Calculated properties

Crystal & Symmetry & System & lab value & Functional & Result \\
\hline
HgPbF$_{6}$ & #148 & - & - & DD-r2SCANH & calculated minimum direct energy gap 4.931 eV \\
LaS$_{2}$ & #12 & - & - & MGGAC & calculated minimum direct energy gap 3.085 eV \\
SbOBr & #129 & (001) biaxial strain, ε = +3% & - & HSE12 & calculated minimum direct energy gap 2.937 eV; reciprocal of the direction-averaged inverse hole effective mass 0.741 m_e \\
wurtzite AlN & - & under biaxial strain of -2.25% in the (11$\bar{2}$0) plane, other dimensions fixed & unstrained AlN (wurtzite, P63mc): band gap = 6.2 eV (300 K, direct) & DFT-HSE06 & calculated minimum direct energy gap 5.982 eV \\
C$_{18}$H$_{4}$Cl$_{4}$N$_{4}$S$_{4}$ & #2 & at 2 GPa & - & r2SCAN+D3(BJ) & calculated minimum direct energy gap 1.278 eV \\
Ba2SbH & P4/nmm & - & - & HSE12 & calculated minimum direct energy gap 1.349 eV \\
MgCd$_{2}$HgSe$_{4}$ & #121 & (001) biaxial strain, ε = +1.2% & - & DD-r2SCANH & calculated minimum direct energy gap 1.830 eV \\
HgZn$_{2}$Se$_{2}$Te & #156 & (11$\bar{2}$0) surface plane, 6.3 Å slab & - & r2SCAN+rVV10 & calculated minimum direct energy gap 1.647 eV \\